[PBEsol] orthorhombic Hg3S2Se [Immm]: unit cell volume = 253.4 Å³, number of atoms in the cell = 12
[SevenNet-l3i5+D3(BJ) (machine-learned potential)] orthorhombic Sb3AsS6 [Pmc21]: unit cell volume = 455.1 Å³, number of formula units Z = 2
[vdW-DF-cx] silver: unit cell volume (4 atoms) = 67.72 Å³, volume per atom = 16.93 Å³
[PBE] rhombohedral Mg2Co3Si [R-3m]: cell volume V (hexagonal axes, Z = 3) = 238.3 Å³, volume per atom = 13.24 Å³
[r²SCAN+rVV10] Mn2CuGe [P4/nmm]: volume of the unit cell = 103.9 Å³, number of atoms in the cell = 8
[r²SCAN+rVV10] trigonal Y2AsI2 [P-3m1]: cell volume = 157.9 Å³, number of atoms in the cell = 5, volume per atom = 31.58 Å³
[r²SCAN] orthorhombic ScTaB4 [Immm]: volume of the conventional unit cell (Z = 2) = 112.3 Å³
[PBE] BaLaCuS3 [Cmcm]: unit cell volume = 610.3 Å³, number of atoms in the cell = 24, volume per atom = 25.43 Å³
[PBEsol] tetragonal Ta2MnFe [P4/mmm]: cell volume V = 55.35 Å³, number of atoms in the cell = 4, volume per atom = 13.84 Å³
[PET-OMAD-S (machine-learned potential)] monoclinic tin carbide [C2/m]: conventional cell volume (Z = 8) = 265.5 Å³, volume per atom = 16.60 Å³
[r²SCAN] monoclinic Y4N2Te3 [C2/m]: volume of the conventional unit cell = 474.7 Å³, number of atoms in the cell = 18
[r²SCAN] trigonal cadmium sulfide [P3m1]: cell volume V = 1018 Å³, number of atoms in the cell = 40
[r²SCAN+U] monoclinic Mg3WO6 [P21/c]: unit cell volume (20 atoms) = 204.4 Å³, volume per atom = 10.22 Å³
[r²SCAN] tetragonal AlCd2 [I4/mmm]: unit cell volume = 126.4 Å³, number of atoms in the cell = 6
[r²SCAN] Ru2AlGe [Fm-3m]: unit-cell volume (16 atoms) = 212.3 Å³
[r²SCAN] NiAs-type AuSn: unit cell volume = 91.43 Å³, number of formula units Z = 2, volume per atom = 22.86 Å³
[optB86b-vdW] tetragonal Ta2W2Cu [I4/mmm]: unit cell volume = 159.4 Å³, number of atoms in the cell = 10, volume per atom = 15.94 Å³
[r²SCAN] monoclinic Nb2Ta3 [C2/m]: unit cell volume (10 atoms) = 180.5 Å³
[r²SCAN] trigonal In5GaAs2Sb4 [P3m1]: volume of the unit cell = 384.3 Å³, number of formula units Z = 1
[HSEsol] wurtzite cadmium telluride [P63mc]: unit-cell volume (Z = 2) = 136.0 Å³
[r²SCAN+rVV10] monoclinic calcium thiocyanate [P21/c]: cell volume V = 263.8 Å³, number of atoms in the cell = 14, volume per atom = 18.84 Å³
[PBEsol] trigonal Y2N [P-3m1]: unit cell volume = 61.61 Å³, number of formula units Z = 1
[r²SCAN] tetragonal Ta3Si2 [P4/mbm]: volume of the conventional unit cell (10 atoms) = 156.2 Å³, volume per atom = 15.62 Å³
[PET-OMat-S (machine-learned potential)] tetragonal Hf2TiGe2 [P4/mbm]: volume of the unit cell = 180.8 Å³, number of atoms in the cell = 10
[PET-OMAD-S (machine-learned potential)] orthorhombic Ba4AgAuO6 [Cmcm]: volume of the conventional unit cell = 860.9 Å³, number of atoms in the cell = 48, volume per atom = 17.94 Å³
[HSE06] orthorhombic PtPdAg4 [Pmmm]: unit cell volume = 99.85 Å³, number of formula units Z = 1
[r²SCAN+rVV10] C10H12N2O8S2 [P-1]: conventional cell volume (Z = 1) = 340.7 Å³
[OFR2] half-Heusler HfNiPb: unit cell volume (12 atoms) = 229.3 Å³
[r²SCAN] orthorhombic Ir3Sb3Te8 [Cmcm]: unit cell volume = 1727 Å³, number of atoms in the cell = 56, volume per atom = 30.84 Å³
[r²SCAN+U] triclinic SrCa7Mn6Al2O20 [P1]: unit cell volume = 436.0 Å³, number of atoms in the cell = 36
[optPBE-vdW] tetragonal CaTiCu2Ge [I-4m2]: volume of the unit cell = 181.0 Å³, number of atoms in the cell = 10
[PBEsol] monoclinic V2Pt2S6TeSe [Cm]: conventional cell volume = 449.6 Å³, number of formula units Z = 2